DFT results

Ag2Hf(PO4)2 (P-3) by r²SCAN => electron effective mass in the ab plane 0.65 m₀, conduction-band effective mass along c 0.56 m₀
Ba3TaAs3O (Pnma) by r²SCAN+rVV10 => electron mass parallel to the a-axis 0.68 m₀, electron effective mass along b 0.78 m₀, conduction-band effective mass along c 1.6 m₀
CsNaMnBr4 (P21/m) by r²SCAN+U+rVV10 => electron effective mass along b 0.41 m₀, effective mass of conduction electrons along a direction inclined 3° to the reciprocal lattice vector a* 0.44 m₀, electron effective mass along a direction 3° from [001] 0.48 m₀
AcGeMoO6 (P312) by r²SCAN+U => electron effective mass in the ab plane 7.1 m₀, conduction-band effective mass along c 5.5 m₀
BaCaZr8(PO4)12 (P-1) by r²SCAN => effective mass of electrons at an angle of 22° to the crystallographic b axis 6.9 m₀, effective mass mn* for electrons 11° away from [011] 25 m₀
ordered SrTe0.5S0.5 (P4/mmm) by r²SCAN+rVV10 => electron effective mass in the ab plane 0.28 m₀, conduction-band effective mass along c 1.1 m₀
C17H15N3S2 (P-1) by r²SCAN+rVV10 => effective electron mass at 16° to the b* axis 2.3 m₀, electron effective mass at 20° from the a axis 8.4 m₀, effective electron mass at 16° to the ab-plane normal 22 m₀
C4H8Li2O8 (P-1) by r²SCAN+rVV10 => effective mass mn* for electrons 2° away from [10−1] 3.0 m₀, effective mass mn* for electrons 20° away from [101] 4.8 m₀, effective electron mass at 4° to the b* axis 32 m₀
CsK2OsO4 (I-4m2) by r²SCAN => electron effective mass in the ab plane 10 m₀, conduction-band effective mass along c 16 m₀
SrPt4As6 (C2/c) by r²SCAN => effective mass mn* for electrons 15° away from [101] 0.16 m₀, electron effective mass along b 0.37 m₀, electron effective mass at 20° from the a axis 0.68 m₀
Rb3LiPa3S8 (R-3m) by r²SCAN+rVV10 => electron effective mass in the ab plane 19 m₀, conduction-band effective mass along c 38 m₀
SnCl4·3H2O (P21/c) by r²SCAN+rVV10 => electron effective mass along b 0.77 m₀, effective mass mn* for electrons 10° away from [10−1] 1.0 m₀, effective mass mn* for electrons 24° away from [101] 1.2 m₀
langasite-type Ca3Ga3NbSi2O14 by r²SCAN => electron effective mass in the ab plane 14 m₀, conduction-band effective mass along c 0.67 m₀
FeCrO2Br2 (Pmm2) by r²SCAN+U+rVV10 => electron mass parallel to the a-axis 0.76 m₀
CsAlF4 (I4/mcm) by r²SCAN => electron effective mass in the ab plane 0.48 m₀, conduction-band effective mass along c 0.51 m₀
Sr2CaCu2O4Cl2 (I4/mmm) by r²SCAN => electron effective mass in the ab plane 0.66 m₀
C19H20O (Cmc21) by r²SCAN+rVV10 => conduction-band effective mass along c 5.1 m₀
C16H12N6O2 (P21/c) by r²SCAN+rVV10 => electron effective mass at 3° from the a axis 1.1 m₀, effective electron mass at 3° to the ab-plane normal 2.8 m₀, electron effective mass along b 3.5 m₀
CdFe2AsO4 (C2/c) by r²SCAN+U => conduction-band effective mass along c 0.057 m₀, electron effective mass perpendicular to the bc plane 1.8 m₀, electron effective mass along b 4.4 m₀
BaAs2S4 (Cc) by r²SCAN+rVV10 => effective mass mn* for electrons 12° away from [101] 0.60 m₀, effective mass mn* for electrons 9° away from [10−1] 1.1 m₀, electron effective mass along b 1.5 m₀
KNaWCl6 (P-31c) by r²SCAN+U+rVV10 => electron effective mass in the ab plane 3.1 m₀, conduction-band effective mass along c 3.0 m₀
KNa2SmI6 (R3) by r²SCAN+rVV10 => electron effective mass in the ab plane 7.2 m₀, conduction-band effective mass along c 11 m₀
OsSe2Cl12 (Fdd2) by r²SCAN+rVV10 => electron effective mass along b 7.8 m₀, electron mass parallel to the a-axis 9.2 m₀
YCuSnTe3 (Pnma) by r²SCAN+rVV10 => conduction-band effective mass along c 0.41 m₀, electron effective mass along b 0.44 m₀, electron mass parallel to the a-axis 0.69 m₀
CaY2Se4 (Imma) by r²SCAN+rVV10 => electron effective mass along b 0.30 m₀, electron mass parallel to the a-axis 0.32 m₀, conduction-band effective mass along c 1.9 m₀
BaAl2Sb2O7 (R32) by r²SCAN => electron effective mass in the ab plane 0.60 m₀, conduction-band effective mass along c 26 m₀
SrSe2 (I4/mcm) by r²SCAN+rVV10 => electron effective mass in the ab plane 0.33 m₀, conduction-band effective mass along c 1.7 m₀
Cs3Li2ScBr8 (P-3m1) by r²SCAN+rVV10 => electron effective mass in the ab plane 4.1 m₀
C12H15N5O3 (P-1) by r²SCAN+rVV10 => effective mass of electrons at an angle of 19° to the crystallographic b axis 2.5 m₀, electron effective mass at 27° from the a axis 12 m₀
Bi3GaS6 (Cmc21) by r²SCAN+rVV10 => electron mass parallel to the a-axis 0.30 m₀, electron effective mass along b 0.38 m₀, conduction-band effective mass along c 0.98 m₀
Ca10(O2)(PO4)6 (P-3) by r²SCAN => electron effective mass in the ab plane 7.7 m₀, conduction-band effective mass along c 0.79 m₀
Ni2Mn3Fe(PO4)6 (P1) by r²SCAN+U => effective mass mn* for electrons 2° away from [11−1] 0.73 m₀, me* along [1−11] 1.2 m₀